Simulation summary

1. tetragonal silver aluminum tin telluride AgAlSnTe₄ (space group I4̄): HSE computed band gap 1.3 eV
2. Ag3PuCl8 (space group C2/m): HSE computed gap of one spin 3.38 eV